Calculated properties

When orthorhombic Au2MnZn3 (No. 65) is calculated with DFT (r2SCAN), the Mn-site μ_spin magnitude (incl. SOC) is 3.94 Bohr magnetons. When K2NbI4Br2 (C2/m) is calculated with r2SCAN+rVV10, the Nb-site μ_spin magnitude (incl. SOC) is 0.67 Bohr magnetons.